Calculated properties

Task: estimate the r2SCAN meta-GGA result for the orthorhombic ZnBeGe2N4 (010) surface in Pmn21.
Answer: surface ionization energy 5.8 eV

Q: What does r2SCAN meta-GGA give for the monoclinic Ba2Y2O5 (001) surface in C2/m (top layer half a plane of O, then Ba, from the bulk band edges)?
A: The surface ionization energy is 2.9 eV.

Q: What does r2SCAN meta-GGA give for the monoclinic SRO (001) surface in P21/m (top layer O, then RuO, from the bulk band edges)?
A: The surface ionization energy is 4.8 eV.

Q: What does HSE06 hybrid DFT give for the hexagonal cesium manganese iodide (10-11) surface in P63/mmc (top layer half a plane of I, then Mn, from the bulk band edges)?
A: The surface ionization energy is 7.0 eV.

Q: What does HSE06 hybrid DFT give for the orthorhombic BiGaO3 (001) surface in Pcca (5.0 Å film)?
A: The surface ionization energy is 5.9 eV.

Q: What does HSE06 hybrid DFT give for the (110) surface of Ca2ZnSi2O7 in P-421m (ending in half a plane of Zn over 2 O, from the bulk band edges)?
A: The surface ionization energy is 7.3 eV.

Q: What does r2SCAN meta-GGA give for the (001) surface of Ba2HfO4 in I4/mmm?
A: The surface ionization energy is 3.8 eV.

Q: What does HSE06 hybrid DFT give for the α-ruthenium tetraphosphide (001) surface (top layer P, then Ru, from the bulk band edges)?
A: The surface ionization energy is 5.6 eV.

Task: estimate the DFT-LDA result for a 2D sheet of monoclinic Hf2ZrTiSe8 in P2/m (1 layer).
Answer: surface ionization energy 5.6 eV

Task: estimate the HSE06 hybrid DFT result for the triclinic RbY(SeO3)Cl2 (010) surface in P-1 (top layer O, then Cl, from the bulk band edges).
Answer: surface ionization energy 8.0 eV

Q: What does DFT (PBEsol) give for a 2D sheet of Pb2SSe (remark: doubtful)?
A: The ionization energy is 4.3 eV.

Q: What does r2SCAN meta-GGA give for the (110) surface of CsH3P2O6 in P-1 (ending in P over CsO, from the bulk band edges)?
A: The surface ionization energy is 6.3 eV.

Q: What does r2SCAN meta-GGA give for the monoclinic MnNb3O6 (10-1) surface in C2/m (top layer 4 O, then half a plane of Mn and Nb, from the bulk band edges)?
A: The surface ionization energy is 3.8 eV.

Q: What does r2SCAN meta-GGA give for the (010) surface of BiSbO4 in Pnna?
A: The surface ionization energy is 5.6 eV.

Task: estimate the r²SCAN+rVV10 result for the tetragonal Sr5As2OS (001) surface in P4/mmm (top layer Sr, then As, from the bulk band edges).
Answer: surface ionization energy 3.2 eV

Task: estimate the r²SCAN+U result for the (100) surface of CaCrP2O7 in P-1 (ending in O over O, from the bulk band edges).
Answer: surface ionization energy 5.8 eV

Q: What does r2SCAN meta-GGA give for the monoclinic Ca2OBr2 (100) surface in P21/c?
A: The surface ionization energy is 6.4 eV.

Q: What does HSE06 hybrid DFT give for the monoclinic Ca2NbN3 (20-1) surface in C2/c (top layer N, then Ca2NbN, from the bulk band edges)?
A: The surface ionization energy is 3.9 eV.

Task: estimate the r2SCAN meta-GGA result for the (100) surface of In4AlP2Sb3 in C2 (14.6 Å film).
Answer: surface ionization energy 4.5 eV

Task: estimate the HSE06 hybrid DFT result for the cubic BaSrAuAs (331) surface in F-43m (top layer half a plane of Au, then Ba, from the bulk band edges).
Answer: surface ionization energy 3.1 eV

Q: What does r2SCAN meta-GGA give for the orthorhombic Cs2Te3 (011) surface in Pnma?
A: The surface ionization energy is 3.6 eV.

Q: What does r²SCAN+rVV10 give for the monoclinic cadmium formate dihydrate (100) surface in P21/c (top layer H, then O and H, from the bulk band edges)?
A: The surface ionization energy is 6.7 eV.

Task: estimate the r2SCAN meta-GGA result for the hexagonal cesium lead carbonate fluoride (10-11) surface in P-6m2 (top layer 2 O, then C, from the bulk band edges).
Answer: surface ionization energy 5.6 eV

Task: estimate the r2SCAN meta-GGA result for the ordered inverse spinel zinc orthostannate (110) surface in P4122 (top layer half a plane of Zn, then ZnO, from the bulk band edges).
Answer: surface ionization energy 6.4 eV
When Zn2SnO4 (Fd-3m) is measured, the surface ionisation energy is 7.94 eV.